Simulation summary

DFT-r2SCAN gives HfIr4Mg3 (P4/mmm, No. 123) an electrons per atom (filled shells, Hf 5d) of 3.1, a band centre from the Fermi level (filled shells, Hf 5d) of -3.08 eV, an electrons per atom (filled shells, Ir 5d) of 8.4 and a band centre from the Fermi level (filled shells, Ir 5d) of -2.34 eV. r2SCAN+rVV10 gives C9H13ClO4 (P21, No. 4) an electrons per atom (filled shells, C 2p) of 2.7, a band centre from the valence band top (filled shells, C 2p) of -4.60 eV, an electrons per atom (filled shells, H 1s) of 0.6, a band centre from the valence band top (filled shells, H 1s) of -4.90 eV, an electrons per atom (filled shells, O 2p) of 4.7 and a band centre from the valence band top (filled shells, O 2p) of -3.41 eV. DFT-r2SCAN predicts that Au6SiSr2 (Fm-3m, No. 225) has an electrons per atom (filled shells, Au 5d) of 9.8, a band centre from the Fermi level (filled shells, Au 5d) of -4.72 eV, an electrons per atom (filled shells, Si 3p) of 3.2 and a band centre from the Fermi level (filled shells, Si 3p) of -4.33 eV. r2SCAN+rVV10 gives Ag2BaPa2S7 (I4/mmm, No. 139) an electrons per atom (filled shells, Ag 4d) of 9.8, a band centre from the valence band top (filled shells, Ag 4d) of -4.09 eV, an electrons per atom (filled shells, Ba 5p) of 6.0, a band centre from the valence band top (filled shells, Ba 5p) of -13.87 eV, an electrons per atom (filled shells, Pa 6d) of 2.8 and an electrons per atom (filled shells, Pa 5f) of 1.7. DFT-r2SCAN gives Zr5CrSb2 (I4/mcm) an electrons per atom (filled shells, Sb 5p) of 3.7 and a band centre from the Fermi level (filled shells, Sb 5p) of -3.62 eV. DFT-r2SCAN predicts that LaNiIrGa2 (P4/nmm) has an electrons per atom (filled shells, La 5d) of 2.1, a band centre from the Fermi level (filled shells, La 5d) of -2.82 eV, an electrons per atom (filled shells, La 4f) of 0.2, a band centre from the Fermi level (filled shells, La 4f) of -1.84 eV, an electrons per atom (filled shells, Ni 3d) of 8.9 and a band centre from the Fermi level (filled shells, Ni 3d) of -1.77 eV. DFT-r2SCAN predicts that PdRh4Y5 (P4/mmm, No. 123) has an electrons per atom (filled shells, Y 4d) of 2.0, a band centre from the Fermi level (filled shells, Y 4d) of -2.55 eV, an electrons per atom (filled shells, Rh 4d) of 8.4, a band centre from the Fermi level (filled shells, Rh 4d) of -2.48 eV, an electrons per atom (filled shells, Pd 4d) of 9.3 and a band centre from the Fermi level (filled shells, Pd 4d) of -3.45 eV. DFT-r2SCAN predicts that KLiO3Pb (P21/m, No. 11) has an electrons per atom (filled shells, O 2p) of 5.1 and a band centre from the valence band top (filled shells, O 2p) of -1.31 eV. r2SCAN+U predicts that BaCu2V2O8 (I-42d) has an electrons per atom (filled shells, O 2p) of 4.9 and a band centre from the valence band top (filled shells, O 2p) of -2.47 eV. DFT-r2SCAN predicts that Mo4TaW3 (Immm, No. 71) has an electrons per atom (filled shells, Ta 5d) of 3.9, a band centre from the Fermi level (filled shells, Ta 5d) of -2.64 eV, an electrons per atom (filled shells, W 5d) of 4.9, a band centre from the Fermi level (filled shells, W 5d) of -2.93 eV, an electrons per atom (filled shells, Mo 4d) of 5.2 and a band centre from the Fermi level (filled shells, Mo 4d) of -2.86 eV. DFT-r2SCAN gives CdO6Se2Sr (P21/c, No. 14) an electrons per atom (filled shells, Cd 4d) of 9.9, a band centre from the valence band top (filled shells, Cd 4d) of -6.27 eV, an electrons per atom (filled shells, Se 4p) of 2.1, a band centre from the valence band top (filled shells, Se 4p) of -4.43 eV, an electrons per atom (filled shells, O 2p) of 5.0 and a band centre from the valence band top (filled shells, O 2p) of -2.32 eV. DFT-r2SCAN predicts that Sr3Cu2In9 (Immm) has an electrons per atom (filled shells, Cu 3d) of 9.8, a band centre from the Fermi level (filled shells, Cu 3d) of -3.01 eV, an electrons per atom (filled shells, In 5s) of 1.2, a band centre from the Fermi level (filled shells, In 5s) of -5.77 eV, an electrons per atom (filled shells, In 5p) of 2.4 and a band centre from the Fermi level (filled shells, In 5p) of -2.76 eV. DFT-r2SCAN gives NbW2Si6 (C222) an electrons per atom (filled shells, Nb 4d) of 4.8, a band centre from the Fermi level (filled shells, Nb 4d) of -3.26 eV, an electrons per atom (filled shells, W 5d) of 5.4, a band centre from the Fermi level (filled shells, W 5d) of -3.48 eV, an electrons per atom (filled shells, Si 3p) of 2.7 and a band centre from the Fermi level (filled shells, Si 3p) of -5.15 eV. DFT-r2SCAN predicts that BaRuPoO6 (P312) has an electrons per atom (filled shells, O 2p) of 4.9 and a band centre from the valence band top (filled shells, O 2p) of -3.09 eV. DFT-r2SCAN gives Cu3La2Pd2 (C2/m, No. 12) an electrons per atom (filled shells, Cu 3d) of 9.7 and a band centre from the Fermi level (filled shells, Cu 3d) of -3.04 eV. DFT-r2SCAN predicts that lithium indium diphosphate (P21, No. 4) has an electrons per atom (filled shells, O 2p) of 5.0 and a band centre from the valence band top (filled shells, O 2p) of -2.59 eV. r2SCAN+rVV10 predicts that La2Te3 (R-3c) has an electrons per atom (filled shells, La 5d) of 1.8, an electrons per atom (filled shells, La 4f) of 0.2, a band centre from the valence band top (filled shells, La 4f) of -0.75 eV, an electrons per atom (filled shells, Te 5s) of 1.7, a band centre from the valence band top (filled shells, Te 5s) of -9.67 eV and an electrons per atom (filled shells, Te 5p) of 4.6. DFT-r2SCAN gives PdPt4Zn5 (P4/mmm, No. 123) an electrons per atom (filled shells, Pd 4d) of 9.6, a band centre from the Fermi level (filled shells, Pd 4d) of -3.18 eV, an electrons per atom (filled shells, Pt 5d) of 9.3, a band centre from the Fermi level (filled shells, Pt 5d) of -3.43 eV, an electrons per atom (filled shells, Zn 3d) of 10 and a band centre from the Fermi level (filled shells, Zn 3d) of -7.43 eV. DFT-r2SCAN predicts that Ge3InLa2Pd4 (P-4m2, No. 115) has an electrons per atom (filled shells, Ge 4p) of 2.8 and a band centre from the Fermi level (filled shells, Ge 4p) of -3.02 eV. r2SCAN+U predicts that SrNp(PO4)2 (Cmce) has an electrons per atom (filled shells, O 2p) of 5.0 and a band centre from the valence band top (filled shells, O 2p) of -3.04 eV. DFT-r2SCAN predicts that Fe5Hf4Sc (P4/mmm, No. 123) has an electrons per atom (filled shells, Sc 3d) of 2.0, a band centre from the Fermi level (filled shells, Sc 3d) of -1.48 eV, an electrons per atom (filled shells, Hf 5d) of 3.2, a band centre from the Fermi level (filled shells, Hf 5d) of -2.33 eV, an electrons per atom (filled shells, Fe 3d) of 7.0 and a band centre from the Fermi level (filled shells, Fe 3d) of -1.42 eV. r2SCAN+rVV10 predicts that GeSnSr2Te5 (Cmc21, No. 36) has an electrons per atom (filled shells, Sn 5s) of 1.8, a band centre from the Fermi level (filled shells, Sn 5s) of -6.04 eV, an electrons per atom (filled shells, Sn 5p) of 2.0, an electrons per atom (filled shells, Ge 4s) of 1.5, a band centre from the Fermi level (filled shells, Ge 4s) of -9.32 eV and an electrons per atom (filled shells, Ge 4p) of 2.4. r2SCAN+U predicts that F8FeNa2Tc (Cmmm, No. 65) has an electrons per atom (filled shells, Fe 3d) of 6.1, a band centre from the valence band top (filled shells, Fe 3d) of -2.99 eV, an electrons per atom (filled shells, Tc 4d) of 4.5, a band centre from the valence band top (filled shells, Tc 4d) of -4.35 eV, an electrons per atom (filled shells, F 2p) of 5.6 and a band centre from the valence band top (filled shells, F 2p) of -4.89 eV. DFT-r2SCAN predicts that NpPS4 (I41/acd) has an electrons per atom (filled shells, Np 6d) of 1.8, an electrons per atom (filled shells, Np 5f) of 4.2, a band centre from the valence band top (filled shells, Np 5f) of -0.22 eV, an electrons per atom (filled shells, P 3p) of 2.8, an electrons per atom (filled shells, S 3p) of 4.5 and a band centre from the valence band top (filled shells, S 3p) of -3.14 eV.